{"compound": "(001) CdSnAsP surface", "space_group": "I212121, #24", "system": "top layer a half-occupied layer of As, then Sn, from the bulk band edges", "method": "r²SCAN+rVV10", "surface ionization potential (IP) [eV]": 5.16}
{"compound": "(110) Cs2MnBr6 surface", "space_group": "Fm-3m, #225", "system": "11.2 Å film", "method": "HSE06 hybrid DFT", "largest on-site spin moment [Bohr magnetons]": 3.602}
{"compound": "CoGaCrO4", "space_group": "P4122, #91", "system": "at 600 K", "method": "r²SCAN+U", "median mean free path of heat-carrying phonons [nm]": 84, "median phonon group velocity (heat-carrying modes) [km s⁻¹]": 4.0, "thermal-conductivity-weighted median phonon lifetime [ps]": 16}
{"compound": "Sb4Se5S", "system": "sheet", "method": "HSE06@PBE", "calculated E_gap [eV]": 1.33}
{"compound": "Ge(TeO3)2", "space_group": "P21/c, #14", "system": "substitutional Cl impurity at the O site, site 4e at 0.19 0.09 0.24, in the growth that favours it most", "method": "r²SCAN with HSE06 band edges", "formation energy E_f of the defect with charge +1 for a Fermi level at the top of the valence band [eV]": -0.92, "formation energy E_f of the defect with charge 0 for a Fermi level at the top of the valence band [eV]": 2.21, "formation energy E_f of the defect with charge -1 for a Fermi level at the top of the valence band [eV]": 6.31}
{"compound": "CeCoOs", "space_group": "Imma, #74", "method": "r2SCAN meta-GGA", "site-resolved magnetic moment (Ce) [Bohr magnetons]": -0.60, "site-resolved magnetic moment (Co) [Bohr magnetons]": 1.49, "site-resolved magnetic moment (Os) [Bohr magnetons]": 0.20}
{"compound": "Tl2SnCd2Te4", "space_group": "C2/m, #12", "system": "on the lattice of Tl2SnZn2Te4", "method": "PET-OMAD-S (machine-learned potential)", "wavenumber of the lowest-lying optical phonon at the Brillouin zone centre (negative if imaginary) [1/cm]": 34.24}
{"compound": "AgAl3As2Se2", "space_group": "P-4m2", "system": "C on As's site", "method": "HSE06 hybrid DFT", "charge-state transition level (0/−) referenced to the VBM [eV]": 0.14, "charge-state transition level (0/−) under the CBM [eV]": 1.92}
{"compound": "Sn2GeSi", "space_group": "P63mc, #186", "method": "DFT-LDA", "mean density of states in a window of roughly ±0.4 eV centred on EF [states/eV per atom]": 0.227}
{"compound": "P4/nmm AgLaOS(001) on P213 ZrOS(100)", "method": "r²SCAN+rVV10 with HSE06 band edges", "band offset VBM(film) − VBM(substrate) [eV]": 0.63, "band offset CBM(film) − CBM(substrate) [eV]": -0.45}
{"compound": "CeAcUS6", "space_group": "P-31c, #163", "method": "r²SCAN+rVV10", "5d orbital population per Ce atom (occupied states)": 2.1, "4f orbital population per Ce atom (occupied states)": 1.0, "cerium 4f band centre (filled states only, valence band top at zero) [eV]": -1.24, "6d orbital population per Ac atom (occupied states)": 1.6, "5f orbital population per Ac atom (occupied states)": 0.5, "actinium 5f band centre (filled states only, valence band top at zero) [eV]": -2.77}
{"compound": "LiC5H3O2N4·2H2O", "space_group": "P1, #1", "method": "r²SCAN and r²SCAN+rVV10", "n for E ∥ (θ = 76° from z, φ = 42° from x)": 1.423, "n for E ∥ (θ = 28° from z, φ = 159° from x)": 1.742, "n for E ∥ (θ = 66° from z, φ = −54° from x)": 1.784}
{"compound": "SrP8N14", "space_group": "Cmcm, #63", "method": "r2SCAN meta-GGA", "modulus of rigidity [GPa]": 77.8, "elastic modulus (E) [GPa]": 196, "ν": 0.26, "calculated density [g/cc]": 3.27, "B [GPa]": 132, "universal anisotropic index": 0.50}
{"compound": "BaMgAsH", "space_group": "P4/nmm", "method": "SevenNet-0 (machine-learned potential)", "arithmetic mean of the Voigt and Reuss shear moduli [GPa]": 20.12, "E_Hill [GPa]": 51.83, "elastic constant C11 [GPa]": 86.73, "elastic constant C12 [GPa]": 30.06, "elastic constant C13 [GPa]": 28.61, "elastic constant C33 [GPa]": 42.57}
{"compound": "NaLi3Ti2O6", "space_group": "C2/m, #12", "method": "r2SCAN meta-GGA", "Bader partial charge averaged over Na sites [e]": 0.86, "Bader partial charge averaged over Li sites [e]": 0.90, "Bader partial charge averaged over Ti sites [e]": 2.31, "Bader partial charge averaged over O sites [e]": -1.36}
{"compound": "ScZrTi2N4", "space_group": "P2/m", "method": "r2SCAN meta-GGA", "B0 [GPa]": 263}
{"compound": "Bi2Ir", "space_group": "Fm-3m", "method": "DFT-LDA", "wavenumber of the lowest-lying optical phonon at the Brillouin zone centre (negative if imaginary) [1/cm]": 118.7}
{"compound": "CeYSe3", "space_group": "Cmcm, #63", "method": "r²SCAN+rVV10", "hole effective mass along a [m_e]": 4.6, "hole effective mass along the b axis [m_e]": 17, "c-axis hole effective mass [m_e]": 32}
{"compound": "Ca2Zn2Sn3", "space_group": "Cmcm", "method": "r2SCAN meta-GGA", "mean atomic volume [A^3/atom]": 24.9}
{"compound": "Sc4RuInGa2", "space_group": "R-3m, #166", "method": "r2SCAN meta-GGA", "CIE L*": 74, "a* coordinate in CIELAB color space": 1, "b* value": -4, "C* (CIELAB color)": 4}
{"compound": "ZrVSi on GaP(100)", "method": "r2SCAN meta-GGA", "γ_int [J/m²]": -0.17}
{"compound": "K2HfBr4Cl2", "space_group": "C2/m, #12", "method": "r²SCAN + spin-orbit coupling", "spin-splitting energy ΔE (VB) [meV]": 0.00, "k-linear spin-splitting coefficient of the valence band [eV Å]": 0.00, "spin-orbit split-off energy of the conduction band [eV]": 0.30, "CB spin splitting [meV]": 0.00, "CB spin-splitting coefficient α [eV Å]": 0.00}
{"compound": "Hf2ZrZn", "space_group": "P4/mmm, #123", "method": "r2SCAN meta-GGA", "real relative permittivity (n² − k²) at 633 nm": -1.7, "imaginary part of the dielectric constant at a wavelength of 633 nm": 24}
{"compound": "CV2", "space_group": "P-3m1, #164", "system": "+1% uniaxial strain along [0001]", "method": "r2SCAN meta-GGA", "remark": "without LO-TO splitting", "top zone-centre optical mode [1/cm]": 681}